At the r²SCAN+rVV10 level, SnSiO4 (P21) shows a mass density of 5.02 g cm⁻³ and an E_coh per atom of 5.67 eV/atom. According to r²SCAN, Ta2Pd (P4/nmm) has a lattice parameter a of 3.298 Å, a cell length c of 9.360 Å, a mass density of 15.28 g cm⁻³, an average nearest-neighbor distance of 2.751 Å and a mean interatomic distance between tantalum and its 14 nearest neighbouring atoms of 3.009 Å. According to r²SCAN+rVV10, Pd3AuBi8 (R-3, No. 148) has an enthalpy of formation of -0.15 eV/atom. At the r²SCAN level, ZrCrFe (Amm2, No. 38) shows a plasma frequency of 1.80 eV, a root-mean-square Fermi velocity of 1.52 ×10⁵ m/s, a figure of merit ρ0λ of 25.3 ×10⁻¹⁶ Ω m², a plasma frequency along the direction where it is lowest of 1.48 eV, a highest plasma frequency ωp in any direction of 2.07 eV and a product of resistivity and electron mean free path along the most favourable axis of 20.0 ×10⁻¹⁶ Ω m². According to r²SCAN, GdCuO2 (I4_1/amd, No. 141) has a bulk modulus of 109 GPa. According to rMGGAC, PbB2ZrO6 (R-3) (at 8 GPa) has a computed direct band gap of 4.536 eV. At the r²SCAN+D3(BJ) level, TaNb2MoS8 (Pmm2, No. 25) (-0.5% uniaxial strain parallel to [100]) shows a computed bandgap of 0.00 eV. According to r²SCAN shifted to the HSE06 gap, Ca2MgReN4 (Pmn21) has a n(0) of 2.88, an ε∞ of 8.30, a refractive index n (λ = 589 nm) of 2.17, a long-wavelength birefringence of 0.279, a birefringence value (Δn) at λ = 589 nm of 0.278 and an absorption threshold for vertical transitions at α = 1 μm⁻¹ of 0.98 eV. At the r²SCAN level, Ca6AgAl2 (Immm, No. 71) shows a net spin moment of 0.01 μB per atom. According to r²SCAN+rVV10, P4/mmm FePd(100) on I-42d CuAlS2(110) (remark: this method failed a lab check: work of separation) has an ideal work of separation (W_sep) of 1.73 J m-2. At the HSEsol level, fcc Cu (+1.8% [001]/[110] shear strain) shows a DOS within ~0.2 eV of EF of 0.224 states/eV per atom, an average band velocity magnitude at EF of 14.50 10⁵ m/s, an elastic strain energy of 0.635 meV per atom and a shear stress component of 0.906 GPa. According to r²SCAN+rVV10, C20H8NiS12 (P-1, No. 2) has a plasma frequency of 0.42 eV, a root-mean-square Fermi velocity of 1.51 ×10⁵ m/s, a figure of merit ρ0λ of 473 ×10⁻¹⁶ Ω m², a plasma frequency along the direction where it is lowest of 0.07 eV, a highest plasma frequency ωp in any direction of 0.70 eV and a product of resistivity and electron mean free path along the most favourable axis of 186 ×10⁻¹⁶ Ω m². According to r²SCAN+rVV10, the IrTe2/monolayer PtSe2 junction has an unrelaxed work of adhesion of 0.349 J m-2, an interlayer distance of 3.156 Å and a contact work function of 5.135 eV. According to PBEsol, Sc2HfO4 (Cmmm, No. 65) has a lowest zone-center optical phonon frequency (negative if imaginary) of 122.9 cm-1. At the a learned potential, on a structure that the potential relaxed and DFT didn't level, SnGe2Se3 (C2/m, No. 12) shows a volume of the MLFF-optimized structure without DFT optimization of 25.02 A^3/atom, a formation energy from a machine-learning potential on its own relaxed structure without DFT relaxation of -0.300 eV/atom and a MLP-predicted formation energy with respect to competing phases for a structure relaxed by the MLP only, without DFT of 38 meV per atom. At the r²SCAN level, SmCdGa (P-62m, No. 189) shows a lowest energy change on exchanging the positions of two dissimilar atoms of 0.32 eV. According to r²SCAN, YTiGe(001) (I4/mmm, No. 139) (top layer Y, then Ge) has an outward relaxation of surface Y atoms relative to the slab center of -0.12 Å. According to r²SCAN, Ba3Si6O9N4 (P3, No. 143) has a 5p-projected electron count per Ba site in the occupied bands of 5.9, a normalized first moment of the occupied Ba 5p projected density of states about the VBM of -10.58 eV, a 3p-projected electron count per Si site in the occupied bands of 1.0, a normalized first moment of the occupied Si 3p projected density of states about the VBM of -4.66 eV, a 2p-projected electron count per O site in the occupied bands of 5.2 and a normalized first moment of the occupied O 2p projected density of states about the VBM of -2.66 eV. At the r²SCAN level, Mo3B (Cmcm, No. 63) shows an electron–phonon coupling constant λ of 0.86, a partial λ of the lowest three phonon branches relative to λ_tot of 31 %, a superconducting critical temperature Tc of 9.5 K, an anisotropic superconducting transition temperature of 9.8 K, a superconducting transition temperature from the McMillan formula of 9.9 K and an Allen-Dynes superconducting critical temperature of 10 K. At the r²SCAN with HSE06 band edges level, H in an interstitial position in β-SrCN2 (optimal growth conditions for forming the defect) shows a formation energy at the VBM for charge state +1 of -0.39 eV, a formation energy at the VBM for charge state 0 of 2.83 eV and a formation energy at the VBM for charge state -1 of 4.69 eV. According to r²SCAN, ordered CuTe0.25Se0.25S0.5 (I-4, No. 82) has a distance between the nearest copper and sulfur atoms of 2.23 Å, a distance between the nearest copper and selenium atoms of 2.37 Å and a distance between the nearest copper and tellurium atoms of 2.54 Å. At the r²SCAN+rVV10 level, Y8SiTe3S3 (R-3m, No. 166) shows a distance between the nearest yttrium and sulfur atoms of 2.73 Å, a distance between the nearest yttrium and silicon atoms of 2.81 Å and a distance between the nearest yttrium and tellurium atoms of 3.07 Å. At the r²SCAN level, MnCoZn4 (P4/mmm, No. 123) (under uniaxial strain of -3% in the [100] direction, other dimensions fixed) shows a DOS within ~0.2 eV of EF of 0.566 states/eV per atom and a largest atomic spin magnetic moment of 3.851 Bohr magnetons. At the r²SCAN level, a-Al21.8Si16.4O54.4N7.4 (remark: a learned potential made the glass) shows a per-atom formation energy of -2.753 eV/atom.